[r2SCAN+U+rVV10] Cs2CoPdO4 in C2/m: EFG Vzz (Cs) = 6.39 ×10²¹ V/m², asymmetry parameter of the electric field gradient at Cs = 0.69, magnitude of CQ(Cs) = 0.530 MHz, maximum cesium nuclear quadrupole resonance (NQR) frequency = 0.108 MHz, EFG Vzz (Co) = -6.57 ×10²¹ V/m², asymmetry parameter of the electric field gradient at Co = 0.43
[r2SCAN+U] Ca2MgCr2O8·2H2O in P-1: Cr 3d electron count per atom (filled states) = 3.9, occupied Cr 3d band center relative to the valence band maximum = -4.87 eV, O 2p electron count per atom (filled states) = 5.0, occupied O 2p band center relative to the valence band maximum = -4.20 eV, H 1s electron count per atom (filled states) = 0.4, occupied H 1s band center relative to the valence band maximum = -8.95 eV
[r2SCAN with HSE06 band edges] tetragonal Cu2S, P substituting for S, in the growth environment that most promotes this defect: ΔEf(q = -1) with the Fermi energy at the VBM = 1.50 eV
[DFT-r2SCAN] CPTi2 in P6_3/mmc: imaginary part of the interband dielectric function at 3 eV = 16, imaginary part of the interband dielectric function at 5 eV = 11